First-principles data

Crystal  Symmetry  Case  Method  Remark  Result  experiment
K2CaMnV2O8  P-3m1, trigonal  -  HSE06  -  magnetization M 0.4 μB per atom  -
Pd2AuIn4  R-3m  -  r2SCAN  metallic, and in good metals electrons carry most of the heat  Pugh's ratio B/G 6.41; compressional wave velocity 3.35 km/s; S-wave velocity V_S 1.21 km/s; mean acoustic wave velocity 1.37 km/s; Debye temp. 146 K; amorphous limit of the lattice thermal conductivity 0.41 W m-1 K-1  -
Sr2Bi2O7  Imma, orthorhombic  -  r2SCAN shifted to the HSE06 gap  -  calculated onset–gap separation (E_onset − E_gap) 0.34 eV; threshold energy for direct absorption of 10 per micrometer 3.09 eV; optical absorption coefficient for vertical transitions at a wavelength of 589 nm 1.8 per μm; maximum theoretical PV efficiency for a 0.5-micrometer-thick absorber (direct absorption only) 18.0 %  -
Ce6CrSi2S14  P1  -  r2SCAN  -  saturation magnetic polarisation J_s 0.22 T  -
A15 W3Si  Pm-3n  neutral Si vacancy, 32-atom cell  r2SCAN  -  avg. 1NN radial relaxation around the defect (+ outward, − inward) -0.037 Å; largest displacement magnitude among host-lattice atoms 0.039 Å  -
PdAg2Au8  C2/m, monoclinic  -  r2SCAN  -  bulk modulus B_0 147 GPa  -
Ba6UO8  Fm-3m  -  r2SCAN+U  -  cell volume per atom 22 Å3/atom  -
Zn4S2SeTe  I-42m  -  AM05  doubtful: it includes the strain energy of another functional's geometry  heat of formation -0.6 eV atom⁻¹  -
Ni2PtSe4  P-1, triclinic  -  r2SCAN  -  calculated E_g 0.0 eV  -
CuMgInF6  P42nm, tetragonal  -  r2SCAN  -  R(450 nm) 3 %; R(550 nm) 3 %; R(633 nm) 6 %; R(650 nm) 6 %  -
NbNiP2  P63/mmc, hexagonal  -  r2SCAN  -  average interband contribution to Im(ε) in the 800–2500 nm range 20  -
TiNbTe4  P2/m, monoclinic  -  r2SCAN+rVV10  -  ħω_p 3.19 eV; r.m.s. Fermi speed 4.36 ×10⁵ m/s; ρλ 22.0 ×10⁻¹⁶ Ω m²; lowest free-carrier plasma energy 1.03 eV; max. plasma freq. 4.09 eV; best-axis ρλ 14.2 ×10⁻¹⁶ Ω m²  -
Bi2Nb3Se6  P63/mcm, hexagonal  -  HSE06  -  calculated E_g 0.0 eV  -
WCl4 (tungsten tetrachloride)  C2/m, monoclinic  -  r2SCAN+U+rVV10  in its own antiferromagnetic order  magnetization M 0.0 μB per atom  -
BaHfWN4  P21/m  (110) surface, 7.9 Å film  HSE12  -  calculated E_g 3.2 eV  -
Ba2Cu3F12  P-1, triclinic  -  HSE06  -  calculated lowest direct bandgap 0.66 eV  -
La4PtZn2Pd  Pmm2  -  HSE06  -  cell volume per atom 27 Å3/atom  -
La2Tc2Br  P63/mmc, hexagonal  -  r2SCAN+rVV10  -  wavelength of the dip in reflectivity 480 nm; R at the reflectance dip 37 %  -
terbium gallium garnet (Tb3Ga5O12)  -  -  PBEsol+U  -  magnetization M 0.9 μB per atom  -
Sc3ZnC  Imma, orthorhombic  -  phonons alone in r2SCAN, at 300 K  -  electronic mean free path ℓ at T = 300 K from r²SCAN, with any spin–orbit coupling correction included 1.6 nm; resistivity due to phonon scattering at 300 K, calculated with the r2SCAN functional and any correction for spin-orbit interaction 181.60 micro-ohm cm  -
Mg11Rh2  I-43m  -  r2SCAN  -  modulus of rigidity 30.4 GPa; Young's modulus 77.5 GPa; Poisson coefficient 0.27; crystal density 3.13 g cm⁻³; bulk modulus of elasticity 57.1 GPa; elastic anisotropy index Aᵁ 0.05  -
CaV5O7  P21/m  -  r2SCAN+U  -  elastic tensor component C46 0.2 GPa  -
SrAlSbO4  Pnma  -  r2SCAN  -  crystal density 4.83 g cm⁻³; formation energy with respect to competing phases 12 meV/atom; cohesive energy per atom 5.42 eV atom⁻¹  -
Ir2SnPb3  Pn-3m, cubic  under +1.5% shear between [001] and [110]  r2SCAN  -  lowest q = 0 optical phonon frequency ν_opt (minus sign if imaginary) 44.10 1/cm  -
ordered Mg0.5Hg0.25Cd0.25S  I-42m, tetragonal  (102) surface, outermost layer Mg2HgCdS4, subsurface Mg2HgCdS4  r2SCAN  -  outward relaxation of surface S atoms relative to the slab center 0.13 Å; outward relaxation of surface Mg atoms relative to the slab center -0.43 Å; outward relaxation of surface Cd atoms relative to the slab center -0.42 Å; outward relaxation of surface Hg atoms relative to the slab center -0.44 Å  -
C15H13ClO4  P-1, triclinic  -  r2SCAN+rVV10  -  electron effective mass at 5° from the b axis 2.7 m_e; effective electron mass at 11° to the a direction 6.4 m_e; electron m* at 3° relative to the a–b plane normal 36 m_e  -
MgZnO2  P-4m2  -  QSGW  -  calculated E_g 5.6 eV  Mg0.5Zn0.5O (alloy): band gap 4.5 eV (film, metastable solid solution)
KPb2LaCl8  Pmmm  -  r2SCAN+rVV10  -  average atomic basin volume of potassium from Bader analysis 19.6 Å^3; average atomic basin volume of lead from Bader analysis 23.8 Å^3; average atomic basin volume of lanthanum from Bader analysis 20.6 Å^3; average atomic basin volume of chlorine from Bader analysis 30.4 Å^3  -
ordered Hf0.5Zr0.5Bi2  I422, tetragonal  -  r2SCAN+rVV10  -  partial DOS of Hf 5d states at E_F per eV and Hf atom 0.26; partial DOS of Zr 4d states at E_F per eV and Zr atom 0.30; partial DOS of Bi 6s states at E_F per eV and Bi atom 0.020; partial DOS of Bi 6p states at E_F per eV and Bi atom 0.17  -
Pb2Al2Si2O9  Pbcn  -  r2SCAN  -  V_zz(Pb) 27.1 ×10²¹ V/m²; electric field gradient asymmetry η at the lead nucleus 0.33; V_zz(Si) 2.54 ×10²¹ V/m²; electric field gradient asymmetry η at the silicon nucleus 0.25  -
Na5AgO4  C2/m, monoclinic  -  r2SCAN  -  average atomic basin volume of sodium from Bader analysis 9.4 Å^3; average atomic basin volume of silver from Bader analysis 23.6 Å^3; average atomic basin volume of oxygen from Bader analysis 18.8 Å^3  -
Nb3VP4  P3m1, trigonal  constrained to the Hf3VP4 lattice  r2SCAN  -  lowest q = 0 optical phonon frequency ν_opt (minus sign if imaginary) 57.35 1/cm  -